Simulation summary

Within DFT (r2SCAN), orthorhombic CsGdBeTe3 (Cmcm) is found to have a volume of the unit cell (Z = 4) of 871.9 Å³. trigonal WMoSi2C4 (P3m1) was studied in hybrid DFT (HSE06), where its volume of the unit cell (8 atoms) equals 90.80 Å³ and its volume per atom equals 11.35 Å³. Within SevenNet-l3i5 (machine-learned potential), monoclinic Mg2TiGeO6 (C2/m) is found to have a volume of the unit cell (Z = 2) of 194.8 Å³. Sr4Ag4Te3SBr4 (I4mm) was studied in DFT (r2SCAN), where its volume of the unit cell (32 atoms) equals 889.1 Å³. Gd2Rh3Al (R-3m) was studied in DFT (r2SCAN), where its volume of the unit cell (hexagonal axes) equals 323.1 Å³ and its number of formula units Z equals 3. monoclinic Na2In2As3 (C2/m) was studied in r2SCAN+rVV10, where its volume of the unit cell equals 688.0 Å³, its number of formula units Z equals 4 and its volume per atom equals 24.57 Å³. Within DFT (PBE), rhombohedral BiFeO3 (remark: not the ground state) is found to have a volume of the unit cell (hexagonal axes) of 372.8 Å³ and a number of atoms in the cell of 30. Within r2SCAN-L, hexagonal Sc2TeSe (P63/mmc) is found to have a volume of the unit cell (8 atoms) of 180.3 Å³. tetragonal Au2Pb (I41/amd) was studied in WC, where its volume of the unit cell equals 256.4 Å³ and its number of formula units Z equals 4. tetragonal IrCoAl2 (P4/mmm) was studied in PET-OMat-S (machine-learned potential), where its volume of the unit cell (4 atoms) equals 50.74 Å³ and its volume per atom equals 12.68 Å³. triclinic C29H4 (P-1) was studied in DFT (r2SCAN), where its volume of the unit cell (Z = 2) equals 572.9 Å³. Ba2Mg4In3Sn (P-4m2) was studied in DFT (r2SCAN), where its volume of the unit cell (10 atoms) equals 297.8 Å³. Within PET-OMat-S (machine-learned potential), monoclinic Ca2N2F (C2/c) is found to have a volume of the unit cell (Z = 4) of 301.6 Å³ and a volume per atom of 15.08 Å³. Within DFT (r2SCAN), orthorhombic SrSeO4 (Cmcm) is found to have a volume of the unit cell (Z = 4) of 379.7 Å³. trigonal CaZn2P2 (P-3m1) was studied in LAK, where its volume of the unit cell equals 97.80 Å³ and its number of atoms in the cell equals 5. orthorhombic Lu2Cu2SrPbSe6 (Amm2) was studied in DFT (PBEsol), where its volume of the unit cell equals 544.9 Å³ and its number of formula units Z equals 2. Within DFT (PBEsol), orthorhombic MgHg2Zn2S5 (Imm2) is found to have a volume of the unit cell of 449.3 Å³, a number of formula units Z of 2 and a volume per atom of 22.47 Å³. Within DFT (PBEsol), rhombohedral BaCu4As2 (R-3m) is found to have a volume of the unit cell (hexagonal axes) of 363.7 Å³ and a number of formula units Z of 3. Within DFT (r2SCAN), monoclinic MoOF3 (P21/c) is found to have a volume of the unit cell of 275.8 Å³ and a number of formula units Z of 4. Within DFT (r2SCAN), rhombohedral NbSi3C4 (R3m) is found to have a volume of the unit cell (hexagonal axes) of 271.4 Å³ and a number of formula units Z of 3. monoclinic Bi2Ge2O7 (C2/m) was studied in DFT (LDA), where its volume of the unit cell (22 atoms) equals 310.4 Å³. trigonal Ca3NbSn2O9 (P-3m1) was studied in DFT (r2SCAN), where its volume of the unit cell (15 atoms) equals 195.2 Å³. Within MACE-MPA-0 (machine-learned potential), orthorhombic NbRe (Cmmm) is found to have a volume of the unit cell (4 atoms) of 65.02 Å³ and a volume per atom of 16.26 Å³. orthorhombic DyTiSbO6 (Pna21) was studied in DFT (r2SCAN), where its volume of the unit cell equals 420.8 Å³ and its number of formula units Z equals 4. cubic ScHfGa4 (F-43m) was studied in AM05, where its volume of the unit cell equals 398.0 Å³ and its number of formula units Z equals 4. Within HSEsol, β-Ag2Te is found to have a volume of the unit cell (12 atoms) of 265.7 Å³. Within PET-MAD-S 1.6 (machine-learned potential), rhombohedral Ge3Si (R3m) is found to have a volume of the unit cell (hexagonal axes) of 265.5 Å³, a number of formula units Z of 3 and a volume per atom of 22.13 Å³. orthorhombic K2Mg3SiP4 (C222) was studied in DFT (r2SCAN), where its volume of the unit cell equals 485.4 Å³ and its number of atoms in the cell equals 20. Ta6MnAl6 (R-3m) was studied in DFT (r2SCAN), where its volume of the unit cell (hexagonal axes) equals 620.5 Å³ and its number of formula units Z equals 3. orthorhombic CsC2As (Cmcm) was studied in DFT (r2SCAN), where its volume of the unit cell (Z = 8) equals 768.0 Å³. Within PET-OMAD-S (machine-learned potential), B19 TiPt is found to have a volume of the unit cell (4 atoms) of 60.26 Å³ and a volume per atom of 15.07 Å³. Within PBE+D3(BJ), ZrSe3 (P21/m) is found to have a volume of the unit cell (Z = 2) of 185.0 Å³.